formula, space group, method, result
Ti4LaCa3N8, "Cmm2, No. 35", r2SCAN, shear modulus 73 GPa; elastic modulus (E) 187 GPa
Cr2Se2S, "Pbcn, No. 60", r²SCAN+rVV10, shear modulus 58 GPa; elastic modulus (E) 146 GPa
AlTi2O, "P63/mmc, No. 194", r²SCAN+rVV10, shear modulus 111 GPa; elastic modulus (E) 273 GPa
GaCu2Te2Se, "Cc, No. 9", r²SCAN+rVV10, shear modulus 20.9 GPa; elastic modulus (E) 56.7 GPa; Poisson's coefficient ν 0.35; density 6.06 g cm⁻³; bulk modulus of elasticity 64.6 GPa; elastic anisotropy (universal index) 0.99
CoMg2N2, "C2/m, No. 12", r2SCAN, shear modulus 59.8 GPa; elastic modulus (E) 150 GPa; Poisson's coefficient ν 0.26; density 3.83 g cm⁻³; bulk modulus of elasticity 92.0 GPa; elastic anisotropy (universal index) 1.2
Hf2Ni12Si7, P-3, r2SCAN, shear modulus 73.8 GPa; elastic modulus (E) 197 GPa; Poisson's coefficient ν 0.33; density 8.21 g cm⁻³; bulk modulus of elasticity 197 GPa; elastic anisotropy (universal index) 0.62
Sn2Pd3As, "Cmc21, No. 36", r2SCAN, shear modulus 35 GPa; elastic modulus (E) 95 GPa
Cu4Hf3Si4, "Immm, No. 71", r2SCAN, shear modulus 93.1 GPa; elastic modulus (E) 235 GPa; Poisson's coefficient ν 0.26; density 9.38 g cm⁻³; bulk modulus of elasticity 164 GPa; elastic anisotropy (universal index) 0.29
SnY4TeSe2, "P2/m, No. 10", r²SCAN+rVV10, shear modulus 42.2 GPa; elastic modulus (E) 106 GPa; Poisson's coefficient ν 0.25; density 5.93 g cm⁻³; bulk modulus of elasticity 70.9 GPa; elastic anisotropy (universal index) 1.4
Ag3LaS3, "R-3, No. 148", r2SCAN, shear modulus 21.6 GPa; elastic modulus (E) 57.7 GPa; Poisson's coefficient ν 0.34; density 5.78 g cm⁻³; bulk modulus of elasticity 58.7 GPa; elastic anisotropy (universal index) 0.21
Mn4SiO7TeCl2, "P21/m, No. 11", r²SCAN+U+rVV10, shear modulus 20 GPa; elastic modulus (E) 56 GPa
Ba2GeSe, "Cmcm, No. 63", r²SCAN+rVV10, shear modulus 19.8 GPa; elastic modulus (E) 49.9 GPa; Poisson's coefficient ν 0.26; density 5.07 g cm⁻³; bulk modulus of elasticity 34.3 GPa; elastic anisotropy (universal index) 1.0
WNb7, "I4/mmm, No. 139", r2SCAN, shear modulus 29.1 GPa; elastic modulus (E) 83.0 GPa; Poisson's coefficient ν 0.43; density 9.78 g cm⁻³; bulk modulus of elasticity 188 GPa; elastic anisotropy (universal index) 2.6
WTaTi, "P3m1, No. 156", r2SCAN, shear modulus 75.7 GPa; elastic modulus (E) 202 GPa; Poisson's coefficient ν 0.33; density 13.6 g cm⁻³; bulk modulus of elasticity 201 GPa; elastic anisotropy (universal index) 0.15
CdInPS, I212121, r2SCAN, shear modulus 24 GPa; elastic modulus (E) 63 GPa
CrSeI, "Pmmn, No. 59", r²SCAN+rVV10, shear modulus 21 GPa; elastic modulus (E) 50 GPa
RbCu2TaTe4, Ama2, r²SCAN+rVV10, shear modulus 9.2 GPa; elastic modulus (E) 24.5 GPa; Poisson's coefficient ν 0.33; density 6.08 g cm⁻³; bulk modulus of elasticity 22.8 GPa; elastic anisotropy (universal index) 5.6
Ca2Pt3Si, P63/mmc, r2SCAN, shear modulus 62.3 GPa; elastic modulus (E) 162 GPa; Poisson's coefficient ν 0.30; density 10.7 g cm⁻³; bulk modulus of elasticity 135 GPa; elastic anisotropy (universal index) 0.87
Sn5GeSb4, "I4/mmm, No. 139", r²SCAN+rVV10, shear modulus 29.8 GPa; elastic modulus (E) 76.9 GPa; Poisson's coefficient ν 0.29; density 6.97 g cm⁻³; bulk modulus of elasticity 61.5 GPa; elastic anisotropy (universal index) 1.9
Rh5Cr, "Cmmm, No. 65", r2SCAN, shear modulus 152 GPa; elastic modulus (E) 376 GPa; Poisson's coefficient ν 0.24; density 11.5 g cm⁻³; bulk modulus of elasticity 241 GPa; elastic anisotropy (universal index) 0.37
EuNi2As2, I4/mmm, r2SCAN, shear modulus 48.5 GPa; elastic modulus (E) 123 GPa; Poisson's coefficient ν 0.27; density 8.27 g cm⁻³; bulk modulus of elasticity 85.9 GPa; elastic anisotropy (universal index) 0.68
AlHf2Si, "Amm2, No. 38", r2SCAN, shear modulus 80.1 GPa; elastic modulus (E) 202 GPa; Poisson's coefficient ν 0.26; density 9.52 g cm⁻³; bulk modulus of elasticity 138 GPa; elastic anisotropy (universal index) 1.1
AlY3Se2, "Immm, No. 71", r²SCAN+rVV10, shear modulus 44.7 GPa; elastic modulus (E) 111 GPa; Poisson's coefficient ν 0.24; density 5.03 g cm⁻³; bulk modulus of elasticity 71.1 GPa; elastic anisotropy (universal index) 1.3
As2TeO8, "P21/c, No. 14", r²SCAN+rVV10, shear modulus 83 GPa; elastic modulus (E) 189 GPa
Nb4CrRu3, P4/mmm, r2SCAN, shear modulus 61.3 GPa; elastic modulus (E) 169 GPa; Poisson's coefficient ν 0.38; density 9.74 g cm⁻³; bulk modulus of elasticity 240 GPa; elastic anisotropy (universal index) 0.33
C20H40N4P2, "P-1, No. 2", r²SCAN+rVV10, shear modulus 5.8 GPa; elastic modulus (E) 14.8 GPa; Poisson's coefficient ν 0.28; density 1.20 g cm⁻³; bulk modulus of elasticity 10.8 GPa; elastic anisotropy (universal index) 1.3
SnFe2LaO6, "P1, No. 1", r²SCAN+U, shear modulus 57.2 GPa; elastic modulus (E) 152 GPa; Poisson's coefficient ν 0.33; density 6.24 g cm⁻³; bulk modulus of elasticity 140 GPa; elastic anisotropy (universal index) 0.40
Ga3RuLa, "Pm-3m, No. 221", r2SCAN, shear modulus 56.3 GPa; elastic modulus (E) 144 GPa; Poisson's coefficient ν 0.28; density 7.85 g cm⁻³; bulk modulus of elasticity 107 GPa; elastic anisotropy (universal index) 0.31
GaZn2Mg2, "Immm, No. 71", r2SCAN, shear modulus 31.8 GPa; elastic modulus (E) 81.7 GPa; Poisson's coefficient ν 0.28; density 4.62 g cm⁻³; bulk modulus of elasticity 61.6 GPa; elastic anisotropy (universal index) 1.6
HfZrCSe, P-3m1, r2SCAN, shear modulus 115 GPa; elastic modulus (E) 279 GPa; Poisson's coefficient ν 0.22; density 9.26 g cm⁻³; bulk modulus of elasticity 163 GPa; elastic anisotropy (universal index) 0.07
RbWSbO6, P4122, r2SCAN, shear modulus 90 GPa; elastic modulus (E) 220 GPa
MgLaSi, "P4/nmm, No. 129", r2SCAN, shear modulus 44.2 GPa; elastic modulus (E) 107 GPa; Poisson's coefficient ν 0.21; density 4.34 g cm⁻³; bulk modulus of elasticity 62.1 GPa; elastic anisotropy (universal index) 0.12